DFT results

* (001)-oriented orthorhombic ruthenium diboride surface, slab: large: RPBE adsorption energy of CO by RPBE -1.46 eV
* (001)-oriented Cu2Sc5 surface (space group I4/mmm, No. 139): RPBE adsorption energy of CO by RPBE -3.05 eV